Computed values

When NpFeSi2 (No. 11) is calculated with DFT-r2SCAN, the energy of the lowest non-ferromagnetic order relative to the ferromagnetic state is -16 meV per magnetic atom.
When O3-type NaFeO2 is calculated with DFT-HSE06, the energy of the lowest non-ferromagnetic order relative to the ferromagnetic state is 18 meV per magnetic atom.
When KFe4O7 (No. 149) is calculated with r2SCAN+U, the energy of the lowest non-ferromagnetic order relative to the ferromagnetic state is -261 meV per magnetic atom.